At the r2SCAN level, cesium lead oxide (Cs2Pb4O7) (space group P-3, no. 147) shows an enthalpy of formation of -1.14 eV/atom.
At the r²SCAN+rVV10 level, Cs2Sn2BrCl5 (space group P21/c) shows an enthalpy of formation of -1.66 eV/atom.
According to r2SCAN, lithium thorium fluoride (Li2ThF6) (space group Fm-3m, no. 225) has an enthalpy of formation of -3.69 eV/atom.
According to r²SCANh, thallium indium sulfide (TlInS2) (space group Cm, no. 8) has an enthalpy of formation of -0.71 eV/atom.
According to r²SCAN+rVV10, PtTl2I4Cl2 (space group P21/c, no. 14) has an enthalpy of formation of -0.64 eV/atom.
At the r²SCAN+rVV10 level, strontium zinc arsenide (Sr3Zn2As4) (space group C2/m, no. 12) shows an enthalpy of formation of -1.04 eV/atom.
At the r2SCAN level, titanium zirconium nitride (TiZr2N3) (space group I4/mmm, no. 139) shows an enthalpy of formation of -1.89 eV/atom.
At the r²SCAN+rVV10 level, Rb2BrCl (space group P21/m, no. 11) shows an enthalpy of formation of -2.11 eV/atom.
At the r2SCAN level, K2NbO4H (space group Pc, no. 7) shows an enthalpy of formation of -2.27 eV/atom.
At the optB86b-vdW level, copper thorium chloride (CuThCl) (space group P-3m1, no. 164) shows an enthalpy of formation of -1.03 eV/atom.
According to r2SCAN, YAgS2 (space group R3m) has an enthalpy of formation of -1.53 eV/atom.
According to r2SCAN, lanthanum copper chloride (La2Cu2Cl) (space group P-6m2, no. 187) has an enthalpy of formation of -0.87 eV/atom.
At the r2SCAN level, double perovskite InAgCs2F6 shows an enthalpy of formation of -2.64 eV/atom.
At the r2SCAN level, LaTlGeS4 (space group P21, no. 4) shows an enthalpy of formation of -1.24 eV/atom.
According to r2SCAN, sodium rhodium silicide (Na3RhSi) (space group P4/nmm, no. 129) has an enthalpy of formation of -0.35 eV/atom.
According to r²SCAN+D4, yttrium scandium selenide (YScSe3) (space group Cmcm, no. 63) has an enthalpy of formation of -2.08 eV/atom.
In the lab, WS2 (P63/mmc) shows a formation enthalpy of -259.41 kJ/mol, or -0.89619 eV/atom (298 K). At the PBE level, tungsten sulfide (WS2) (space group P-3m1, no. 164) shows an enthalpy of formation of -0.54 eV/atom.
According to r2SCAN, Ti2CoCu intermetallic (space group P4/mmm, no. 123) has an enthalpy of formation of -0.23 eV/atom.
At the r2SCAN level, PdAgPb2Bi2 intermetallic (space group F222, no. 22) shows an enthalpy of formation of -0.05 eV/atom.
According to r2SCAN, Th2Os3Ir3Si4 (space group P6/mmm) has an enthalpy of formation of -0.79 eV/atom.
Measurements on SnO2 (tetragonal, P42/mnm) find a formation enthalpy of -577.63 kJ/mol (298 K). At the LDA level, tin oxide (SnO2) (space group P63/mmc, no. 194) shows an enthalpy of formation of -1.29 eV/atom.
According to r²SCAN+rVV10, cesium mercury chloride (CsHgCl3) (space group P4/mmm, no. 123) has an enthalpy of formation of -1.49 eV/atom.
At the r2SCAN level, titanium niobium gallium boride (Ti3Nb3Ga2B) (space group P-62m, no. 189) (spin-restricted) shows an enthalpy of formation of -0.42 eV/atom.
According to r2SCAN, lutetium magnesium gallium oxide (LuMgGaO4) (space group R3m, no. 160) has an enthalpy of formation of -2.96 eV/atom.
At the r²SCAN+rVV10 level, InGe2As3Te (space group Cm, no. 8) shows an enthalpy of formation of -0.04 eV/atom.
According to r2SCAN, KPdH2 (space group Cmcm) has an enthalpy of formation of -0.31 eV/atom.
According to PBE, sodium manganese oxide (NaMnO4) (space group C2/m, no. 12) has an enthalpy of formation of -1.48 eV/atom.
According to r²SCAN+rVV10, CaIr2B2 (space group Fddd) has an enthalpy of formation of -0.74 eV/atom.
At the PET-OMAD-S (machine-learned potential) level, WGeC2 (space group P3m1, no. 156) shows an enthalpy of formation of 0.63 eV/atom.
At the PET-OMAD-S (machine-learned potential) level, Cu4IBr3 (space group P-43m, no. 215) shows an enthalpy of formation of -0.29 eV/atom.
According to r²SCAN+rVV10, UPdPt2 (space group P4/mmm) has an enthalpy of formation of -0.80 eV/atom.
At the r2SCAN level, Re3Os6Pd intermetallic (space group Amm2, no. 38) shows an enthalpy of formation of -0.02 eV/atom.